Simulation summary

Calculations on YInCl6 in C2/c with r2SCAN+rVV10 yield a cell volume of 894.6 Å³ and a number of atoms in the cell of 32. With PBE+D3(BJ), we obtain for zinc-blende BP in F-43m a cell volume V (8 atoms) of 93.65 Å³ and a volume per atom of 11.71 Å³. With DFT-PBEsol, we obtain for Cr3Co4 in I4/mmm (remark: doubtful: it relaxed to a cell whose proportions differ from the given one's by over 8%) a cell volume V of 149.5 Å³ and a number of formula units Z of 2. With rSCAN, we obtain for Hf2ZrC3 in I4/mmm a unit-cell volume (12 atoms) of 151.2 Å³. Calculations on Ti2MoAu in Fm-3m with BEEF-vdW yield a volume of the unit cell of 261.9 Å³, a number of formula units Z of 4 and a volume per atom of 16.37 Å³. Calculations on NaLi3Cd2In4S10 in P21 with r2SCAN+rVV10 yield a unit cell volume of 952.0 Å³ and a number of atoms in the cell of 40. With PET-OMAD-S (machine-learned potential), we obtain for Cs2GeCl5I in I4mm a conventional cell volume of 569.9 Å³ and a number of formula units Z of 2. With DFT-PBE, we obtain for CaFe2S4 in I41/amd a conventional cell volume of 518.1 Å³, a number of atoms in the cell of 28 and a volume per atom of 18.50 Å³. Calculations on Ba2MoO5 in I4mm with DFT-HSE06 yield a volume of the unit cell (Z = 2) of 300.8 Å³. With MACE-MPA-0 (machine-learned potential), we obtain for TaTiB2 in R-3m a volume of the unit cell (hexagonal axes) of 141.9 Å³, a number of atoms in the cell of 12 and a volume per atom of 11.82 Å³. Calculations on Mo3MnB3 in Cmcm with DFT-r2SCAN yield a cell volume (Z = 4) of 292.9 Å³. With r2SCAN+D3(BJ)-ATM, we obtain for Ti2Ge5C7 in R3m a volume of the unit cell (hexagonal axes, 42 atoms) of 513.2 Å³. Calculations on Cs2SnCl4I2 in I4/mmm with r2SCAN+D3(BJ)-ATM+SOC yield a unit cell volume of 640.9 Å³, a number of atoms in the cell of 18 and a volume per atom of 35.61 Å³. Calculations on orthorhombic NiGe in Pnma with DFT-PBE yield a unit cell volume (8 atoms) of 109.6 Å³ and a volume per atom of 13.69 Å³. With OFR2, we obtain for ScZr3N4 in Cmmm a cell volume V (Z = 2) of 188.1 Å³. Calculations on BaCuAs in I41md with MACE-MPA-0 (machine-learned potential) yield a unit cell volume (12 atoms) of 308.4 Å³. Calculations on ZrVP in Pnma with DFT-r2SCAN yield a unit-cell volume of 183.4 Å³ and a number of formula units Z of 4. Calculations on Y3Al3In2N8 in P2/m with DFT-PBEsol yield a volume of the unit cell of 192.8 Å³, a number of atoms in the cell of 16 and a volume per atom of 12.05 Å³. Calculations on LaReIn5 in P4/mmm with DFT-PBEsol yield a volume of the conventional unit cell (7 atoms) of 168.3 Å³. Calculations on CSi9 in Cm with GFN1-xTB (tight binding) yield a cell volume of 387.3 Å³, a number of formula units Z of 2 and a volume per atom of 19.36 Å³. With DFT-HSE06, we obtain for BaSr2BiBr3 in P4/mmm a volume of the conventional unit cell (7 atoms) of 290.4 Å³ and a volume per atom of 41.48 Å³. Calculations on Ca7SiSb2O2 in I4/mmm with r2SCAN+rVV10 yield a unit cell volume (Z = 2) of 557.5 Å³ and a volume per atom of 23.23 Å³. With DFT-r2SCAN, we obtain for BAlPSb in P-4m2 a conventional cell volume of 154.9 Å³ and a number of atoms in the cell of 8. With DFT-r2SCAN, we obtain for LaYCoNiSe6 in R3 a unit cell volume (hexagonal axes) of 625.5 Å³ and a number of atoms in the cell of 30.